| Compound | Space group | Functional | Remark | Result |
|---|---|---|---|---|
| AlCuAgMn | F-43m, No. 216 | PBEsol+SOC | another spin order may be lower | total magnetic moment 3.61 μB/formula unit |
| SnAgLiTe2 | P4/nmm, No. 129 | HSEsol | - | net magnetic moment 0.00 μB/formula unit |
| Cd3Ba4Li2As6 | Cmcm, No. 63 | r2SCAN+rVV10 | - | net magnetic moment 0.00 μB/formula unit |
| Zn2PoO3Cl2 | Pna21 | r2SCAN+rVV10 | - | magnetic moment per formula unit 0.00 μB |
| Hf3Si2 | P4/mbm | r²SCAN | - | net magnetic moment 0.00 μB per formula unit |
| IrRuBa3LiO9 | P6_3mc, No. 186 | HSE | - | net magnetic moment 0.00 μB per formula unit |
| CrMo2V | Pmna, No. 53 | r²SCAN | - | magnetic moment 0.00 μB per formula unit |
| iron monoboride | Cmcm, No. 63 | r²SCAN | - | magnetic moment 1.86 μB per formula unit |